Simulation summary

Formula	Space group	Method	Result
hexagonal lanthanum tribromide	-	PBE+D3(BJ)	conventional cell volume (8 atoms) 244.6 Å³
CuHfZr	Fmmm	r²SCAN	conventional cell volume (24 atoms) 449.3 Å³; volume per atom 18.72 Å³
Pd2RhV2	I4/mmm	PET-OMat-S (machine-learned potential)	conventional cell volume 142.0 Å³; number of atoms in the cell 10
MnRhCoGa	F-43m	SevenNet-l3i5 (machine-learned potential)	unit cell volume 207.9 Å³; number of atoms in the cell 16